S2 Ti1 (No. 166), S 2p3/2 XPS peak; HSE06; binding energy relative to the valence band maximum 160.42 eV
Sr5(PO4)3F (P63/m), F 1s core level; HSE06; binding energy relative to the valence band maximum 680.57 eV
Cd7 Te8 Zn1 (No. 216), Cd 3d XPS peak, reference: cadmium, in space group 194; r2SCAN; binding energy relative to the valence band maximum 404.63 eV; shift in binding energy -0.57 eV; initial-state contribution to the core-level shift -1.37 eV; relaxation contribution to the binding energy shift 0.80 eV
tetragonal Gd2Mo3O12, Mo 3d XPS peak, reference: molybdenum, in space group 229; r2SCAN; binding energy relative to the valence band maximum 229.53 eV; shift in binding energy 1.63 eV; initial-state contribution to the core-level shift -0.51 eV; relaxation contribution to the binding energy shift 2.14 eV
hexagonal CdSe, Cd 3d XPS peak, reference: cadmium, in space group 194; r2SCAN; binding energy relative to the valence band maximum 404.27 eV; shift in binding energy -0.93 eV; initial-state contribution to the core-level shift -1.97 eV; relaxation contribution to the binding energy shift 1.04 eV
Ca1 O3 Sn1 (No. 62), O 1s XPS peak; HSE06; binding energy relative to the valence band maximum 526.19 eV
Al7 In1 N8 (No. 8), In 3d XPS peak, reference: indium, in space group 139; r2SCAN; binding energy relative to the valence band maximum 442.52 eV; shift in binding energy -1.38 eV; initial-state contribution to the core-level shift -2.72 eV; relaxation contribution to the binding energy shift 1.34 eV
CuBS2 (I-42d), B 1s core level, reference: ZrB2, in space group 191; r2SCAN; binding energy relative to the valence band maximum 190.15 eV; shift in binding energy 2.25 eV; initial-state contribution to the core-level shift 1.92 eV; relaxation contribution to the binding energy shift 0.33 eV